Simulation summary

Sr-Pd-In compound SrPd₂In (space group P6₃/mmc), (11-20) facet, slab: large
functional: the study of adsorption in BEEF-vdW (on RPBE's structures)
standard deviation of the oxygen adsorption energy over the BEEF-vdW ensemble: 0.38 eV